Computed values

According to r²SCAN, half-Heusler DyNiBi has an E(VB) − E(VB−1) of 0.00 eV.
At the r²SCAN level, Zn2Ti3O8 [P63mc] shows an E(VB) − E(VB−1) of 0.00 eV.
At the r2SCAN+rVV10 level, Rb3Bi3ZrS8 [R-3m] shows an E(VB) − E(VB−1) of 0.00 eV.
At the r²SCAN level, KBaPdH3 [P63/mmc] shows an E(VB) − E(VB−1) of 0.60 eV.
At the r2SCAN+rVV10 level, LaHAt2 [P63/mmc] shows an E(VB) − E(VB−1) of 0.00 eV.
According to r²SCAN, PbTiO3 [R-3c] has an E(VB) − E(VB−1) of 0.47 eV.
At the r2SCAN+rVV10 level, BaCeCu2Cl8 [P-3] shows an E(VB) − E(VB−1) of 0.00 eV.
According to r2SCAN+rVV10, Rb2TeSe2 [Imm2] has an E(VB) − E(VB−1) of 0.80 eV.
At the r²SCAN level, Rb4BiPa3O12 [Im-3m] shows an E(VB) − E(VB−1) of 0.00 eV.
At the r²SCAN level, BaGa2B2O7 [Cmcm] shows an E(VB) − E(VB−1) of 0.01 eV.
At the r2SCAN+rVV10 level, Rb2Sn2BiSb [P3m1] shows an E(VB) − E(VB−1) of 0.33 eV.
According to r²SCAN, benitoite-type KCaP3O9 has an E(VB) − E(VB−1) of 0.08 eV.